PbSi₂CGe₂ (space group P3m1) (+1% biaxial strain in the (11-20) plane) was studied in mBEEF, where its average DOS within approximately ±0.2 eV of the Fermi level equals 0.041 states/eV per atom, its energy difference ΔE with respect to the unstrained lattice equals 1.651 meV per atom and its ⟨σ_∥⟩ (tension positive) equals 1.799 GPa.